Calculations on MgZnSSe [Pm] with r2SCAN meta-GGA yield a calculated smallest direct gap of 2.623 eV.

With r2SCAN shifted to the HSE06 gap, we obtain for LiC4PN4F2 [Pbcm] an onset of direct absorption at 1 per μm of 7.55 eV, a calculated onset above band gap of 0.13 eV, an onset of direct absorption at 10 per μm of 7.68 eV, a direct absorption at 589 nm of 0.00 per μm and an efficiency of an ideal solar cell 0.5 μm thick by direct absorption of 0.0 %.

With DFT-LDA, we obtain for CdClI [No. 11] (uniaxial strain ∥ [001]: +3.6%, transverse dimensions constant) (remark: doubtful: it relaxed to a cell whose proportions differ from the given one's by over 8%) an energy relative to the unstrained cell of 6.662 meV/atom and a uniaxial stress, positive in tension of 2.082 GPa.

With HSE06 hybrid DFT, we obtain for TiMg₃₀CaO₃₂ [No. 123] a calculated band gap of 1.86 eV.

With GW (G0W0 from r2SCAN), we obtain for CsSnI3 [Cmcm] a calculated band gap of 2.90 eV.

Calculations on BeRuTa [No. 189] with r2SCAN meta-GGA yield a mean Bader charge (Ta) of 1.12 e, a mean Bader charge (Ru) of -2.28 e and a mean Bader charge (Be) of 1.15 e.

With r2SCAN meta-GGA, we obtain for TaSb₃O₈ [No. 7] a powder d of 2.19 pm/V, a largest d with pump and harmonic polarised alike of 3.35 pm/V and a Miller ratio of 0.034 pm/V.

Calculations on Hf₃Fe₂MnSb₆ [No. 162] with SevenNet-0 (machine-learned potential) (remark: doubtful: it relaxed to a cell whose proportions differ from the given one's by over 8%) yield a bulk modulus of 40 GPa.

Calculations on Pa₂CaBa₃O₉ [No. 164] with r2SCAN meta-GGA yield an energy above hull of 3 meV/atom, a cohesive energy of 6.63 eV/atom, a density of 6.80 g/cm³ and a formation energy with spin-orbit coupling of -3.541 eV/atom.

With rev-vdW-DF2, we obtain for SnZnAg₂Se₃S [No. 8] (remark: doubtful: it includes the strain energy of another functional's geometry) a formation energy of -0.33 eV/atom.

With r2SCAN+U, we obtain for Cu₃O₄ [No. 14] a largest atomic moment of 0.61 μB, a magnetisation of 0.00 T and a lead of parallel spins over the best other order of -15.1 meV per magnetic atom.

With r2SCAN meta-GGA, we obtain for Al₃ZnCa₃Si₂ [No. 189] a permittivity at 633 nm (ε1) of -1.8 and a permittivity at 633 nm (ε2) of 27.

Calculations on MgInVO4 [C2/m] with HSE06 hybrid DFT yield a sizes of the largest moments within atomic spheres (V) of 1.58 μB.

With r2SCAN+rVV10 shifted to the HSE06 gap, we obtain for C₁₁H₁₅N₅O₃S [No. 4] a refractive index at 589 nm (along b) of 1.59, a refractive index at 589 nm (at 26° from a) of 1.88 and a refractive index at 589 nm (at 35° from c) of 1.98.

With r2SCAN+rVV10, we obtain for Ga₂GeTe₄ [No. 62] a net magnetic moment of 0.00 μB/atom.

Calculations on a dilute Al solute in Ti₂ScN₃ [No. 71] with r2SCAN meta-GGA (remark: it replaces Sc) yield a heat of solution at saturation of 1.03 eV and a change of volume of -5.1 Å³ per solute atom.